Simulation summary

Au₂Sn (I4/mmm)
functional: r2SCAN
field gradient Vzz (Sn): -20.3 ×10²¹ V/m²
field gradient's asymmetry (Sn): 0.00

Rb₂AgSbCl₆ (P2₁/c)
functional: r²SCAN+rVV10
field gradient Vzz (Sb): -0.51 ×10²¹ V/m²
field gradient's asymmetry (Sb): 0.84
quadrupole coupling size (Sb): 6.74 MHz
highest NQR line (Sb): 1.83 MHz

Sr₂CuIn₃ (Fmmm)
functional: r2SCAN
field gradient Vzz (Cu): 5.49 ×10²¹ V/m²
field gradient's asymmetry (Cu): 0.01
quadrupole coupling size (Cu): 29.2 MHz
highest NQR line (Cu): 14.6 MHz

Sr₂Sc₂Bi₂P (I4/mmm)
functional: r²SCAN+rVV10
field gradient Vzz (Sr): -5.87 ×10²¹ V/m²
field gradient's asymmetry (Sr): 0.00
quadrupole coupling size (Sr): 43.3 MHz
highest NQR line (Sr): 7.22 MHz
field gradient Vzz (Sc): -9.36 ×10²¹ V/m²
field gradient's asymmetry (Sc): 0.27